DFT results

Crystal  Symmetry  Case  Method  Result
SrCaIrPtSn<sub>4</sub>  Amm2  +0.5% biaxial strain in the (001) plane  HISS  volume 23.3 Å³ per atom
ScHf2Zn2  Cmcm  -  r²SCAN  plasma frequency 2.38 eV; rms Fermi velocity 2.71 ×10⁵ m/s; resistivity times mean free path 26.4 ×10⁻¹⁶ Ω m²; lowest plasma frequency 1.21 eV; highest plasma frequency 3.22 eV; resistivity times mean free path along best axis 15.7 ×10⁻¹⁶ Ω m²
Zr3N4  C2/m  -  RPA@r2SCAN  energy of formation -1.63 eV per atom
Rb<sub>3</sub>TlCe<sub>2</sub>Se<sub>6</sub>  C2/m  -  r2SCAN+rVV10  mean Bader charge (Rb) 0.79 e; mean Bader charge (Tl) 0.50 e; mean Bader charge (Ce) 1.86 e; mean Bader charge (Se) -1.10 e
BeZn<sub>3</sub>S<sub>4</sub>  P-43m  -0.8% uniaxial strain along [001]  PBEsol  lowest optical phonon at the zone centre (negative if imaginary) 95.91 cm⁻¹; mean electronic relative permittivity 5.890; long-wavelength refractive index (mean over directions) 2.427; birefringence (extraordinary less ordinary index) -0.009
Ti<sub>5</sub>Ru<sub>4</sub>Cu  P4/mmm  -  r²SCAN  mean interband ε2 from 800 to 2500 nm 25
Ba3OS2  P-3m1  -  r2SCAN+rVV10  gap slope with pressure -27.4 meV/GPa; calculated gap slope with log volume 1.45 eV; calculated least direct gap slope with log volume 1.90 eV; hydrostatic bulk modulus 53.0 GPa
CuMg2GaSe4  I-42m  electrons  r2SCAN with spin–orbit coupling  highest power factor over relaxation time (300 K) 3.0 ×10¹⁰ W/(m K² s); highest power factor over relaxation time (600 K) 10 ×10¹⁰ W/(m K² s); highest power factor over relaxation time (900 K) 20 ×10¹⁰ W/(m K² s)